DFT results

With PET-MAD-S 1.6 (machine-learned potential), we obtain for a neutral As vacancy (site 1 of 6) in In6GaPAs6 [Imm2] (28-atom cell, from the pure elements) a formation enthalpy of 2.73 eV.

Calculations on a neutral gallium vacancy in CaYPd4Ga2 [P-6m2] (supercell size: 32 atoms, reference: pure elements) with r²SCAN yield a formation enthalpy of 2.31 eV.

Calculations on a neutral sulfur-on-bromine antisite in ScBi2S4Br [C2/m] (supercell size: 48 atoms, reference: pure elements) with r²SCAN yield a formation enthalpy of 2.36 eV.

Calculations on a neutral nitrogen vacancy (7-fold site) in Zr2TiNbN4 [P-6m2] (supercell size: 72 atoms, reference: pure elements) with N12 (remark: doubtful: it includes the strain energy of another functional's geometry) yield a formation enthalpy of 2.41 eV.

Calculations on a neutral nitrogen vacancy in Ba6In5N [R-3c] (N-rich conditions) with r²SCAN yield a formation enthalpy of 1.96 eV.

Calculations on a neutral tin-on-arsenic antisite in ordered Cd0.5Zn0.5SnAs2 [I-4] (supercell size: 40 atoms, reference: pure elements) with MACE-MPA-0 (machine-learned potential) yield a formation enthalpy of 0.72 eV.

Calculations on a neutral phosphorus vacancy in zinc-blende AlP [F-43m] (P-rich conditions) with r²SCAN yield a formation enthalpy of 4.95 eV.

Calculations on a neutral silver vacancy in PtAgCu6 [P4/mmm] (supercell size: 32 atoms, reference: pure elements) with PET-MAD-S 1.6 (machine-learned potential) yield a formation enthalpy of 1.25 eV.

Calculations on a neutral phosphorus-on-rhodium antisite in LaRhPF [P4/nmm] (supercell size: 32 atoms, reference: pure elements) with HSE06 (remark: doubtful: it includes the strain energy of another functional's geometry) yield a formation enthalpy of 3.12 eV.

Calculations on a neutral potassium vacancy in K6NbAs3O [P213] (Wyckoff 4a, (x, y, z) = (0.06, 0.06, 0.06), K-rich chemical potentials) with r2SCAN+rVV10 yield a formation enthalpy of 1.45 eV.

With MACE-MPA-0 (machine-learned potential), we obtain for a neutral Ag vacancy in Ag2CuTiS4 [I-42m] (40-atom cell, from the pure elements) a formation enthalpy of 1.11 eV.

With HSE06, we obtain for a neutral helium interstitial defect in KAgZrF6 [P312] (supercell size: 27 atoms, reference: pure elements) a formation enthalpy of 0.08 eV.

Calculations on a neutral nitrogen-on-arsenic antisite in Ti3CAsN [P-3m1] (supercell size: 48 atoms, reference: pure elements) with BEEF-vdW (remark: doubtful: it includes the strain energy of another functional's geometry) yield a formation enthalpy of 0.43 eV.

With PET-OMat-S (machine-learned potential), we obtain for a neutral Se-on-S antisite (site 1 of 4) in Cd3Zn5S4Se4 [P3m1] (48-atom cell, from the pure elements) a formation enthalpy of 0.03 eV.

Calculations on a neutral indium-on-antimony antisite (next to 2 Ga and 2 In) in ordered In0.5Ga0.5As0.5Sb0.5 [Cm] (supercell size: 36 atoms, reference: pure elements) with r²SCAN yield a formation enthalpy of 1.33 eV.

Calculations on a neutral sulfur vacancy in 3R-MoSeS [R3m] (S-rich conditions) with r2SCAN+rVV10 yield a formation enthalpy of 3.29 eV.

With TM, we obtain for a neutral H interstitial in CsGaBiH [P3m1] (36-atom cell, from the pure elements) (remark: doubtful: it includes the strain energy of another functional's geometry) a formation enthalpy of 0.55 eV.

Calculations on a neutral titanium vacancy (site 2 of 2) in Ti8AlC4 [I4/m] (supercell size: 26 atoms, reference: pure elements) with HSE06 (remark: doubtful: it includes the strain energy of another functional's geometry) yield a formation enthalpy of 5.05 eV.

Calculations on a neutral antimony vacancy in příbramite (CuSbSe2) [Pnma] (Sb-rich conditions) with r2SCAN+rVV10 yield a formation enthalpy of 1.24 eV.

With MACE-MPA-0 (machine-learned potential), we obtain for a neutral tantalum-on-tungsten antisite (next to 6 Se) in TaW3S3Se5 [P3m1] (supercell size: 36 atoms, reference: pure elements) (remark: doubtful: it includes the strain energy of another functional's geometry) a formation enthalpy of -0.78 eV.

Calculations on a neutral gallium vacancy in Pr2NiGa12 [P4/nbm] (at (0.25, 0.25, 0.34), Wyckoff 4g, in the Ga-rich regime) with r²SCAN yield a formation enthalpy of 0.60 eV.

With r²SCAN, we obtain for a neutral nitrogen interstitial defect in Sc5RuNi2 [I4/mcm] (supercell size: 32 atoms, reference: pure elements) a formation enthalpy of -2.47 eV.

Calculations on a neutral antimony-on-iridium antisite in LaIrSbO [P4/nmm] (supercell size: 32 atoms, reference: pure elements) with optB88-vdW (remark: doubtful: it includes the strain energy of another functional's geometry) yield a formation enthalpy of 2.00 eV.

With r2SCAN+rVV10, we obtain for a neutral germanium vacancy in Co2GaGe [Fm-3m] (supercell size: 32 atoms, reference: pure elements) (remark: doubtful) a formation enthalpy of 1.39 eV.